Computed values

## Zn4Sb2Te3 [P-4m2]
r2SCAN+rVV10 results
net moment per formula unit: 0.00 μB

## GeMnNi4Si5 [Cm]
r2SCAN+rVV10 results
remark: another spin order may be lower
net moment per formula unit: 4.13 μB

## cubic perovskite SrNbO3 [Pm-3m]
r2SCAN+rVV10 results
net moment per formula unit: 0.00 μB

## Al2Ca3Ge3O12 [Ia-3d]
r²SCAN results
net moment per formula unit: 0.00 μB